crystal & space group & method & peak electromechanical coupling k² of the shear thickness mode [%] & maximum effective transverse piezoelectric coefficient e$_{31}$,f [C/m²] & (e$_{31}$,f²/ε)_max [GPa] \\
\hline
trigonal Ga$_5$Y$_3$SiO$_{14}$ & No. 143 & r2SCAN & 17.5 & 2.08 & 19.2 \\
In4As3P & P-43m & r2SCAN+rVV10 and r2SCAN & 0.1 & 0.06 & 0 \\
tetragonal Sr$_4$SbPO & No. 107 & r2SCAN+rVV10 and r2SCAN & 1.9 & 0.28 & 0.62 \\
trigonal zinc(II) sulfide & No. 156 & r2SCAN & 0.4 & 0.15 & 0.28 \\
trigonal lithium fluorosilicate & No. 150 & r2SCAN & 0.5 & 0.16 & 0.48 \\
orthorhombic CdSb$_2$ & No. 33 & r2SCAN+rVV10 and r2SCAN & 0.3 & 0.13 & 0.14 \\
trigonal Ga$_2$InF$_9$ & No. 150 & r2SCAN & 5.0 & 0.32 & 1.9 \\
gaudefroyite (Ca$_4$Mn$_3$O$_{15}$B$_3$C) & - & r2SCAN+U and HSE06 & 0.1 & 0.14 & 0.21 \\
triclinic In$_2$ZnSe$_3$S & No. 1 & r2SCAN+rVV10 and r2SCAN & 2.2 & 0.27 & 0.8 \\
hexagonal GaMnSm$_3$S$_7$ & No. 173 & r2SCAN and HSE06 & 10.0 & 0.85 & 4.0 \\
orthorhombic silver metasilicate & No. 19 & r2SCAN & 2.6 & 0.40 & 2.0 \\
NiFeO3 & R3 & r2SCAN+U and HSE06 & 1.0 & 0.60 & 2.4 \\